Computed values

Compound	Space group	Theory	Result
Li₂B₄O₇	I4₁cd	r²SCAN0	unit-cell volume (104 atoms) 919.4 Å³
Rh₆SnPb	Cm	r²SCAN	volume of the unit cell 741.5 Å³; number of atoms in the cell 48; volume per atom 15.45 Å³
W3VC4	Pmm2	BEEF-vdW	conventional cell volume (Z = 1) 82.18 Å³
SrFe₃Cl₁₂	R3c	r²SCAN+U+rVV10	cell volume V (hexagonal axes) 3060 Å³; number of atoms in the cell 96
AuZn5	P-62m	r²SCAN	volume of the unit cell 87.02 Å³; number of atoms in the cell 6
NdCuS₂	P2₁/c	r²SCAN	unit cell volume (16 atoms) 318.9 Å³; volume per atom 19.93 Å³
Si₂SSe₃	C2	PET-OMat-S (machine-learned potential)	conventional cell volume 320.7 Å³; number of formula units Z 2
Sc₆GeTe₄S	C2/m	DFT-LDA	unit cell volume (24 atoms) 526.8 Å³; volume per atom 21.95 Å³
CoPd₅Si₂	Pmc2₁	r²SCAN	unit cell volume 225.8 Å³; number of formula units Z 2
MgTiN₂	R-3m	HSE	cell volume (hexagonal axes, 12 atoms) 116.1 Å³
ordered In₀.₇₅Al₀.₂₅N	C2/m	MACE-MPA-0 (machine-learned potential)	volume of the conventional unit cell 189.5 Å³; number of atoms in the cell 16
BaSrSbCl	P4/mmm	PET-OMat-S (machine-learned potential)	unit cell volume (Z = 1) 151.1 Å³
Ru₈Ga₄Sn₉	C2/c	r²SCAN	unit cell volume (Z = 4) 1479 Å³
cubic CsPbBr₃	-	GGA-PBE	unit cell volume (Z = 1) 216.8 Å³; volume per atom 43.36 Å³
Ga₂AlSb₃	Imm2	DFT-LDA	unit-cell volume 335.9 Å³; number of formula units Z 2; volume per atom 27.99 Å³
TaPt₃	P6₃/mmc	r²SCAN	unit cell volume 124.8 Å³; number of formula units Z 2
Ti₂PdN	P6₃/mmc	MS2	cell volume V (Z = 2) 100.8 Å³; volume per atom 12.60 Å³
Nb₈Re	I4/mmm	MACE-MPA-0 (machine-learned potential)	cell volume V (18 atoms) 319.4 Å³
KNa₂Pb₂Cl₈	P-1	r²SCAN	volume of the unit cell (Z = 1) 394.7 Å³; volume per atom 30.36 Å³
HgZn₃Se₄	I-42m	r²SCAN	conventional cell volume 387.7 Å³; number of formula units Z 2
CoPt₂Cu	Cmmm	r²SCAN	unit-cell volume 107.8 Å³; number of atoms in the cell 8
Ti₅VAl₂C₄	P-3m1	GGA-PBEsol	volume of the unit cell (Z = 1) 145.7 Å³; volume per atom 12.14 Å³
PdSe	P4₂/m	GGA-PBEsol	volume of the conventional unit cell (16 atoms) 312.4 Å³
GeSi₅P₇N	Pm	GGA-PBE	unit-cell volume 297.4 Å³; number of formula units Z 1